Calculated properties

Q: What does r2SCAN meta-GGA give for Y6Ni2Bi in Immm?
A: The calculated band gap including spin-orbit coupling is 0.00 eV.

Task: estimate the HSE06 hybrid DFT result for K3Tl4InBr8 in R-3m.
Answer: calculated band gap including spin-orbit coupling 2.34 eV

Task: estimate the r2SCAN+U result for PtCoO4 in P2_1/c.
Answer: calculated band gap including spin-orbit coupling 0.00 eV

Task: estimate the HSE06 hybrid DFT result for a random alloy of CuAlS1.786Se0.214 in I-42d.
Answer: calculated band gap including spin-orbit coupling 3.02 eV and calculated bowing constant of the band gap 0.41 eV